Calculated properties

crystal	symmetry	method	result
V2CoSi	Ama2	r2SCAN meta-GGA	⟨V_Bader⟩(V) 10.1 Å3; ⟨V_Bader⟩(Co) 12.5 Å3; ⟨V_Bader⟩(Si) 15.0 Å3
C13H8AuN3S2	C2	r²SCAN+rVV10	hole mass along the b-axis 1.6 m₀